First-principles data

Crystal	Space group	Theory	Result
Zr5CuIn4	P4/mmm	r2SCAN	unscreened free-electron (Drude) plasma energy 3.71 eV; smallest eigenvalue of the unscreened plasma frequency tensor 2.07 eV; lowest plasmon excitation energy 14.22 eV; solar absorptance α_s (opaque) 45 %; luminous transmittance T_lum for a 10 nm thin film 29 %; width of the hyperbolic frequency range 0.00 eV
Zr4Ni2In5	P2/m	r2SCAN	unscreened free-electron (Drude) plasma energy 2.84 eV; smallest eigenvalue of the unscreened plasma frequency tensor 2.18 eV; lowest plasmon excitation energy 14.04 eV; solar absorptance α_s (opaque) 44 %; luminous transmittance T_lum for a 10 nm thin film 21 %; width of the hyperbolic frequency range 0.00 eV
LaRhGa₂Al₄	#123	r2SCAN	unscreened free-electron (Drude) plasma energy 4.68 eV; smallest eigenvalue of the unscreened plasma frequency tensor 4.06 eV; lowest plasmon excitation energy 14.75 eV; −Re(ε)/Im(ε) at a wavelength of 633 nm 0.07; solar absorptance α_s (opaque) 41 %; luminous transmittance T_lum for a 10 nm thin film 26 %
TiTa₂NbC₄	#10	r2SCAN	unscreened free-electron (Drude) plasma energy 6.68 eV; smallest eigenvalue of the unscreened plasma frequency tensor 6.44 eV; lowest plasmon excitation energy 23.13 eV; −Re(ε)/Im(ε) at a wavelength of 633 nm 0.22; solar absorptance α_s (opaque) 41 %; luminous transmittance T_lum for a 10 nm thin film 47 %